First-principles data

| Crystal | Symmetry | Method | Result |
|---|---|---|---|
| LaPoI | Pmmn | r²SCAN+rVV10 | mean Bader charge (La) 1.75 e; mean Bader charge (Po) -1.09 e; mean Bader charge (I) -0.66 e |
| RaMnF$_4$ | Cmc2$_1$ | r²SCAN+U | mean Bader charge (Ra) 1.78 e; mean Bader charge (Mn) 1.63 e; mean Bader charge (F) -0.85 e |
| Fr3MnF6 | I4/mmm | r²SCAN+U | mean Bader charge (Fr) 0.93 e; mean Bader charge (Mn) 2.04 e; mean Bader charge (F) -0.81 e |
| MgCm$_2$IrO$_6$ | P2$_1$/c | r²SCAN | mean Bader charge (Mg) 1.76 e; mean Bader charge (Cm) 2.13 e; mean Bader charge (Ir) 1.67 e; mean Bader charge (O) -1.28 e |
| Y$_5$Co$_3$ | I4/mcm | r²SCAN | mean Bader charge (Y) 1.26 e; mean Bader charge (Co) -2.11 e |
| Ti$_3$Rh$_4$Sn | Pmma | r²SCAN | mean Bader charge (Ti) 1.46 e; mean Bader charge (Rh) -1.19 e; mean Bader charge (Sn) 0.37 e |
| Mg$_6$Pt$_5$Ga | Immm | r²SCAN | mean Bader charge (Mg) 1.60 e; mean Bader charge (Pt) -1.88 e; mean Bader charge (Ga) -0.22 e |
| Pb6Bi2Po2S7 | R-3m | r²SCAN+rVV10 | mean Bader charge (Pb) 1.06 e; mean Bader charge (Bi) 0.83 e; mean Bader charge (Po) -0.33 e; mean Bader charge (S) -1.05 e |
| C8H2Ag5N5O9 | P-1 | r²SCAN+rVV10 | mean Bader charge (Ag) 0.65 e; mean Bader charge (C) 0.02 e; mean Bader charge (O) -0.56 e; mean Bader charge (N) 0.27 e |
| Ni$_3$Ge$_2$ | Cmcm | r²SCAN | mean Bader charge (Ni) -0.11 e; mean Bader charge (Ge) 0.16 e |
| CaAlF$_5$ | P2$_1$/c | r²SCAN | mean Bader charge (Ca) 1.71 e; mean Bader charge (Al) 2.64 e; mean Bader charge (F) -0.87 e |
| Ti$_4$Ni$_2$Zn$_5$ | P2/m | r²SCAN | mean Bader charge (Ti) 1.17 e; mean Bader charge (Ni) -1.02 e; mean Bader charge (Zn) -0.53 e |
| Rb$_4$NpF$_{10}$ | I4/m | r²SCAN+U | mean Bader charge (Rb) 0.92 e; mean Bader charge (Np) 3.17 e; mean Bader charge (F) -0.68 e |
| BaAgAs | P-6m2 | r²SCAN+rVV10 | mean Bader charge (Ba) 1.33 e; mean Bader charge (Ag) -0.21 e; mean Bader charge (As) -1.12 e |
| Li$_2$RaMnV$_2$O$_8$ | P-3 | r²SCAN+U | mean Bader charge (Li) 0.90 e; mean Bader charge (Ra) 1.65 e; mean Bader charge (Mn) 1.63 e; mean Bader charge (V) 2.24 e; mean Bader charge (O) -1.20 e |
| Zr$_2$Ni$_2$Cu$_2$InAl | P-4m2 | r²SCAN | mean Bader charge (Zr) 1.49 e; mean Bader charge (Ni) -1.17 e; mean Bader charge (Cu) -0.82 e; mean Bader charge (In) -0.11 e; mean Bader charge (Al) 1.12 e |